Calculated properties

1. Al1 Ga1 In1 P3 in No. 156: GFN1-xTB (tight binding) (remark: without LO-TO splitting) highest optical phonon frequency at Γ 389 cm-1